According to r²SCAN+rVV10, Ge-Se-As glass (34 at.% Se and 26 at.% As, balance Ge) (remark: a learned potential made the glass) has a harmonic cV at 100 K of 0.221 J g⁻¹ K⁻¹, a harmonic cV at 150 K of 0.270 J g⁻¹ K⁻¹, a harmonic cV at 200 K of 0.293 J g⁻¹ K⁻¹, a harmonic cV at 250 K of 0.306 J g⁻¹ K⁻¹, a harmonic cV at 300 K of 0.313 J g⁻¹ K⁻¹ and a harmonic cV at 400 K of 0.321 J g⁻¹ K⁻¹. At the r²SCAN+rVV10 level, amorphous Hf58La23Si14Al5 oxynitride with 50% N (remark: a learned potential made the glass) shows a harmonic cV at 100 K of 0.126 J g⁻¹ K⁻¹, a harmonic cV at 150 K of 0.181 J g⁻¹ K⁻¹, a harmonic cV at 200 K of 0.224 J g⁻¹ K⁻¹, a harmonic cV at 250 K of 0.258 J g⁻¹ K⁻¹, a harmonic cV at 300 K of 0.283 J g⁻¹ K⁻¹ and a harmonic cV at 400 K of 0.316 J g⁻¹ K⁻¹. According to r²SCAN+rVV10, carbon glass (density 3.079 g/cm³) (remark: a learned potential made the glass) has a harmonic cV at 500 K of 1.21 J g⁻¹ K⁻¹ and a harmonic cV at 600 K of 1.40 J g⁻¹ K⁻¹. According to r2SCAN, non-crystalline Zr-Zn-Co (40 at.% Zn and 5 at.% Co, balance Zr) (remark: a learned potential made the glass) has a harmonic cV at 100 K of 0.222 J g⁻¹ K⁻¹, a harmonic cV at 150 K of 0.266 J g⁻¹ K⁻¹, a harmonic cV at 200 K of 0.285 J g⁻¹ K⁻¹, a harmonic cV at 250 K of 0.295 J g⁻¹ K⁻¹, a harmonic cV at 300 K of 0.301 J g⁻¹ K⁻¹ and a harmonic cV at 400 K of 0.306 J g⁻¹ K⁻¹. According to r²SCAN+rVV10, Si0.409C0.591:H glass (12 at.% H, density 2.365 g/cm³) (remark: a learned potential made the glass) has a harmonic cV at 100 K of 0.170 J g⁻¹ K⁻¹, a harmonic cV at 150 K of 0.346 J g⁻¹ K⁻¹, a harmonic cV at 200 K of 0.518 J g⁻¹ K⁻¹, a harmonic cV at 250 K of 0.671 J g⁻¹ K⁻¹, a harmonic cV at 300 K of 0.800 J g⁻¹ K⁻¹ and a harmonic cV at 400 K of 0.992 J g⁻¹ K⁻¹. According to r²SCAN+rVV10, aluminum silicon hafnium magnesium oxide glass (Al0.33Si0.31Hf0.24Mg0.12O1.715) (remark: a learned potential made the glass) has a harmonic cV at 100 K of 0.177 J g⁻¹ K⁻¹, a harmonic cV at 150 K of 0.281 J g⁻¹ K⁻¹, a harmonic cV at 200 K of 0.368 J g⁻¹ K⁻¹, a harmonic cV at 250 K of 0.438 J g⁻¹ K⁻¹, a harmonic cV at 300 K of 0.494 J g⁻¹ K⁻¹ and a harmonic cV at 400 K of 0.572 J g⁻¹ K⁻¹. According to r²SCAN+rVV10, Te-Sb-S-Ge glass (13 at.% Sb, 6 at.% S and 5 at.% Ge, balance Te) (remark: a learned potential made the glass) has a harmonic cV at 100 K of 0.174 J g⁻¹ K⁻¹, a harmonic cV at 150 K of 0.191 J g⁻¹ K⁻¹, a harmonic cV at 200 K of 0.199 J g⁻¹ K⁻¹, a harmonic cV at 250 K of 0.203 J g⁻¹ K⁻¹, a harmonic cV at 300 K of 0.205 J g⁻¹ K⁻¹ and a harmonic cV at 400 K of 0.207 J g⁻¹ K⁻¹. According to r²SCAN+rVV10, amorphous Si57Ge29Ca14 oxide (remark: a learned potential made the glass) has a harmonic cV at 100 K of 0.253 J g⁻¹ K⁻¹, a harmonic cV at 150 K of 0.381 J g⁻¹ K⁻¹, a harmonic cV at 200 K of 0.484 J g⁻¹ K⁻¹, a harmonic cV at 250 K of 0.567 J g⁻¹ K⁻¹, a harmonic cV at 300 K of 0.636 J g⁻¹ K⁻¹ and a harmonic cV at 400 K of 0.738 J g⁻¹ K⁻¹. According to r2SCAN, non-crystalline Cu-B-Pd-Zr (21 at.% B, 13 at.% Pd and 7 at.% Zr, balance Cu) (remark: a learned potential made the glass) has a harmonic cV at 500 K of 0.397 J g⁻¹ K⁻¹ and a harmonic cV at 600 K of 0.402 J g⁻¹ K⁻¹. According to r²SCAN+rVV10, Zr-Ta-O glass (cation ratio Zr:Ta = 90:10) (remark: a learned potential made the glass) has a harmonic cV at 500 K of 0.511 J g⁻¹ K⁻¹ and a harmonic cV at 600 K of 0.528 J g⁻¹ K⁻¹. At the r²SCAN+rVV10 level, Si22.1Al10.6Y5.7B2.5O32.5N26.6 glass (remark: a learned potential made the glass) shows a harmonic cV at 100 K of 0.201 J g⁻¹ K⁻¹, a harmonic cV at 150 K of 0.340 J g⁻¹ K⁻¹, a harmonic cV at 200 K of 0.462 J g⁻¹ K⁻¹, a harmonic cV at 250 K of 0.566 J g⁻¹ K⁻¹, a harmonic cV at 300 K of 0.651 J g⁻¹ K⁻¹ and a harmonic cV at 400 K of 0.776 J g⁻¹ K⁻¹. At the r²SCAN+rVV10 level, IWO glass (In:W = 87:13) (remark: a learned potential made the glass) shows a harmonic cV at 100 K of 0.161 J g⁻¹ K⁻¹, a harmonic cV at 150 K of 0.230 J g⁻¹ K⁻¹, a harmonic cV at 200 K of 0.283 J g⁻¹ K⁻¹, a harmonic cV at 250 K of 0.321 J g⁻¹ K⁻¹, a harmonic cV at 300 K of 0.348 J g⁻¹ K⁻¹ and a harmonic cV at 400 K of 0.383 J g⁻¹ K⁻¹.